r2SCAN+rVV10 gives melt-quenched amorphous Ge–Se–S (40 at.% Ge, 28 at.% Se and 32 at.% S) (remark: a learned potential made the glass) a material density of 3.85 g cm⁻³.
r2SCAN+U and HSE06 predicts that Zn2MnTaO6 [P1] has a static ε_r of 25.9.